Compound	Symmetry	Method	Result
Y₄CoO₇	P1̄	PBE+U	cell volume 321.4 Å³; number of atoms in the cell 24; volume per atom 13.39 Å³
Ag₂SiTe₃	Cc	PBEsol	conventional cell volume (Z = 4) 704.1 Å³
L12 FePd₃	-	PBEsol	conventional cell volume 55.98 Å³; number of atoms in the cell 4; volume per atom 13.99 Å³
Mg₅Pd₄Sn	P4/mmm	SevenNet-l3i5 (machine-learned potential)	cell volume V 176.7 Å³; number of atoms in the cell 10
ordered Rh₂NiAl₀.₅In₂.₅	I4/mmm	MACE-MPA-0 (machine-learned potential)	cell volume 383.9 Å³; number of atoms in the cell 24; volume per atom 16.00 Å³
NaTc2Te2I	Imm2	r2SCAN+rVV10	unit cell volume (12 atoms) 416.4 Å³
ordered In₀.₂₅Ga₀.₇₅As	Pmm2	GFN1-xTB (tight binding)	conventional cell volume 194.4 Å³; number of atoms in the cell 8; volume per atom 24.30 Å³
TiNb₂Mo₃	Amm2	PBEsol	unit cell volume 192.6 Å³; number of atoms in the cell 12; volume per atom 16.05 Å³
HfZrAg	P4/nmm	optB88-vdW	volume of the unit cell 124.1 Å³; number of atoms in the cell 6
Ti₃NbAl₄	Pm	PBEsol	volume of the unit cell 127.8 Å³; number of atoms in the cell 8
rock-salt MgSe	-	WC	conventional cell volume 162.3 Å³; number of atoms in the cell 8
Y₆InGaC₂	Fm3̄m	PBEsol	unit-cell volume 904.9 Å³; number of formula units Z 4
CoPt₆Al	P4/mmm	PBEsol	unit cell volume (Z = 1) 114.6 Å³
CuRuTaO₆	Pc	r2SCAN+U	cell volume V 198.4 Å³; number of atoms in the cell 18
In₃PAs₂	P3m1	GFN1-xTB (tight binding)	cell volume V 165.1 Å³; number of formula units Z 1
NaNb₂O₄	Pnnm	PBE	conventional cell volume 182.7 Å³; number of atoms in the cell 14